Computed values

crystal	space group	method	remark	total spin moment [μB/formula unit]
trigonal La2YbSi2Te2	P-3m1	r2SCAN	-	0.00
tetragonal Mn2SiSe4	I-42m	r2SCAN	doubtful: it relaxed to a cell whose proportions differ from the given one's by over 8%	0.00
rhombohedral MnPb3S2Te2	R-3m	HSE06	another spin order may be lower	5.00
cubic MgO2	-	r2SCAN	-	0.00
monoclinic Lu7Cr5O18	P2_1/c	r2SCAN+U	the magnetic order is undecided	3.0
tetragonal Fe3Rh	I4/mmm	revTPSS	the magnetic order is undecided	2.82
BaMgTe2	Pmc21	r2SCAN+rVV10	-	0.00
tetragonal ScZrTi2Bi2	I4mm	r2SCAN	-	0.00
tetragonal NaBa8Sb7O24	I-4m2	r2SCAN+rVV10	-	0.00
trigonal CoRhZrTe6	P-31c	r2SCAN+rVV10	-	0.00
tetragonal Na2MoF5	P4/mmm	PBEsol	not the ground state	3.00
hexagonal Ti4SnN3	P6_3/mmc	r2SCAN	-	0.00
orthorhombic Cs2RhOCl5	Cmcm	r2SCAN+rVV10	-	0.00
β-HfB2O5	-	HSE06	-	0.00
rhombohedral Th2B	R-3m	r2SCAN	-	0.00
hexagonal CaZnOS	P6_3mc	r2SCAN	-	0.00
Cd4Ge3SiAs8	P-4	r2SCAN+rVV10	-	0.00
monoclinic Li5Sr4Mn2N8	C2	r2SCAN	the magnetic order is undecided	0.00
tetragonal Fe3Ni4Ga	P4/mmm	HISS	doubtful: it relaxed to a cell whose proportions differ from the given one's by over 8%	12.58
tetragonal Sc3CoPt2	P4/mmm	LDA	-	0.26
triclinic NaGa2F7	P1	r2SCAN	-	0.00
Fe4NiGa2	C2/m	SOGGA11	another spin order may be lower	8.03
monoclinic FeAuBi4	P2/m	BEEF-vdW	another spin order may be lower	1.78
hexagonal La5Sn3C	P6_3/mcm	r2SCAN	-	0.91